{"formula": "tetragonal Ba3Sc2O7", "sg": "I4/mmm", "xc": "HSE06 hybrid DFT", "formation energy from the elements [eV atom⁻¹]": -2.7}
{"formula": "tetragonal Ti2W4MnCo", "sg": "P-4m2", "case": "1 + 1 superlattice", "xc": "DFT (PBEsol)", "formation energy from the elements [eV atom⁻¹]": -0.1}
{"formula": "triclinic Rb3Pr3P4S16", "sg": "P-1", "xc": "r²SCAN+rVV10", "formation energy from the elements [eV atom⁻¹]": -1.3}
{"formula": "akimotoite (MgSiO3)", "expt.": "formation enthalpy -1486.6 kJ/mol (ilmenite, 298 K)", "xc": "r2SCAN meta-GGA", "formation energy from the elements [eV atom⁻¹]": -3.0}
{"formula": "rhombohedral Na4YNp3Se8", "sg": "R-3m", "xc": "r²SCAN+rVV10", "formation energy from the elements [eV atom⁻¹]": -1.8}
{"formula": "orthorhombic Ni8ZnSn2", "sg": "Immm", "xc": "r2SCAN meta-GGA", "formation energy from the elements [eV atom⁻¹]": -0.1}
{"formula": "GaAl2Te3", "sg": "C2/m", "xc": "r²SCAN+rVV10", "formation energy from the elements [eV atom⁻¹]": -0.4}
{"formula": "monoclinic BiScS3", "sg": "P2_1/m", "xc": "DFT (PBEsol)", "formation energy from the elements [eV atom⁻¹]": -1.2}